DFT results

## rhombohedral PbZn3Se2Te2 (space group R3m, No. 160)
PET-OMat-S (machine-learned potential) results
lowest zone-center optical phonon frequency (negative if imaginary): 10.02 cm⁻¹

## trigonal Al2B6N5P3 (space group P3m1, No. 156)
PET-OMAD-S (machine-learned potential) results
lowest zone-center optical phonon frequency (negative if imaginary): 93.71 cm⁻¹

## Fr2CuAgTiS4 (space group C222)
r2SCAN meta-GGA results
lowest zone-center optical phonon frequency (negative if imaginary): 21.10 cm⁻¹

## rhombohedral Ta3Sb2 (space group R-3m, No. 166), lattice fixed to that of Sc3Sb2
MACE-MPA-0 (machine-learned potential) results
lowest zone-center optical phonon frequency (negative if imaginary): -36.70 cm⁻¹

## M'-YTaO4, +2% (100) biaxial strain, out-of-plane dimension fixed
r2SCAN meta-GGA results
lowest zone-center optical phonon frequency (negative if imaginary): 97.59 cm⁻¹
relative permittivity ε_r (electronic contribution, averaged over directions): 4.254
orientationally averaged refractive index in the long-wavelength limit: 2.063

## rhombohedral Pb7Si (space group R3m, No. 160)
r2SCAN meta-GGA results
lowest zone-center optical phonon frequency (negative if imaginary): 15.43 cm⁻¹

## tetragonal LaTaAsO (space group P4/nmm, No. 129), lattice fixed to that of LaTaPO
HSE06 hybrid DFT results
lowest zone-center optical phonon frequency (negative if imaginary): -39.45 cm⁻¹

## cubic TaPtAl (space group F-43m, No. 216)
DFT (PBEsol) results
lowest zone-center optical phonon frequency (negative if imaginary): 182.2 cm⁻¹
birefringence (n_e − n_o): 0.000

## hexagonal ZrNbAlC (space group P-6m2, No. 187)
HSE06 hybrid DFT results
lowest zone-center optical phonon frequency (negative if imaginary): 79.61 cm⁻¹

## MgAlIn2 (space group I-4m2), +3% biaxial strain in the (001) plane, other dimensions held
DFT (PBEsol) results
lowest zone-center optical phonon frequency (negative if imaginary): 76.36 cm⁻¹

## rhombohedral RbIrS2 (space group R-3m, No. 166)
MACE-MPA-0 (machine-learned potential) results
lowest zone-center optical phonon frequency (negative if imaginary): -42.93 cm⁻¹

## orthorhombic Pt2Pd3Ni3 (space group Pmmm, No. 47)
r2SCAN meta-GGA results
remark: doubtful: the result may have an error that comes from the set-up or the analysis
lowest zone-center optical phonon frequency (negative if imaginary): -140.1 cm⁻¹

## Ca2MnTeO6 (space group Fm-3m)
PET-OMat-S (machine-learned potential) results
remark: not the ground state
lowest zone-center optical phonon frequency (negative if imaginary): -215.6 cm⁻¹

## orthorhombic Li2ZnSiS4 (space group Pmn2_1, No. 31)
PET-OMat-S+D3(BJ) (machine-learned potential) results
lowest zone-center optical phonon frequency (negative if imaginary): 69.33 cm⁻¹

## orthorhombic MgZn2S3 (space group Pmn2_1, No. 31)
DFT (PBEsol) results
lowest zone-center optical phonon frequency (negative if imaginary): 54.92 cm⁻¹
lattice thermal conductivity at 300 K, averaged over x, y and z: 14.10 W/(m K)
Tr(κ_L)/3 at 300 K with zero isotopic mass variance: 14.70 W/(m K)

## wurtzite AlN (space group P63mc), +1% uniaxial strain along [0001]
MEAM (force field) results
lowest zone-center optical phonon frequency (negative if imaginary): 187.2 cm⁻¹

## InAl5As3P3 (space group P3m1)
PET-OMAD-S (machine-learned potential) results
lowest zone-center optical phonon frequency (negative if imaginary): 35.38 cm⁻¹
lattice thermal conductivity at 300 K, averaged over x, y and z: 16.93 W/(m K)
κ_L perpendicular to c at 300 K: 21.14 W/(m K)
κ_ph ∥ c at 300 K: 8.510 W/(m K)
Tr(κ_L)/3 at 300 K with zero isotopic mass variance: 16.94 W/(m K)

## rhombohedral GaSbAs2 (space group R-3m, No. 166), lattice fixed to that of GaAlAs2
r2SCAN meta-GGA results
lowest zone-center optical phonon frequency (negative if imaginary): 129.5 cm⁻¹
phonon contribution to the basal-plane electrical resistivity at 300 K: 6.298 micro-ohm cm
c-axis electron-phonon resistivity at 300 K: 5.808 micro-ohm cm
dimensionless electron–phonon coupling λ_el-ph: 0.413
electron mean free path at 300 K: 15.02 nm

## monoclinic NaAlSe2 (space group C2/c, No. 15)
PET-OMat-S+D3(BJ) (machine-learned potential) results
remark: doubtful: it relaxed to a cell whose proportions differ from the given one's by over 8%
lowest zone-center optical phonon frequency (negative if imaginary): 86.65 cm⁻¹

## tetragonal YSi2, (110) biaxial strain, ε = -1.5%
PET-OMat-S (machine-learned potential) results
lowest zone-center optical phonon frequency (negative if imaginary): 96.80 cm⁻¹

## orthorhombic Ru6Zn5Sn (space group Cmmm, No. 65)
PET-OMat-S (machine-learned potential) results
lowest zone-center optical phonon frequency (negative if imaginary): -55.77 cm⁻¹

## trigonal Ru3Ir2Co7 (space group P3m1, No. 156)
PET-OMat-S (machine-learned potential) results
lowest zone-center optical phonon frequency (negative if imaginary): 36.85 cm⁻¹

## cubic Al3BN4 (space group P-43m, No. 215), +1% (110) biaxial strain, out-of-plane dimension fixed
DFT (PBEsol) results
lowest zone-center optical phonon frequency (negative if imaginary): 328.9 cm⁻¹
relative permittivity ε_r (electronic contribution, averaged over directions): 4.931
orientationally averaged refractive index in the long-wavelength limit: 2.221

## BaAgGa3 (space group I-4m2), on the lattice of BaMgGa3
HSE06 hybrid DFT results
lowest zone-center optical phonon frequency (negative if imaginary): 57.11 cm⁻¹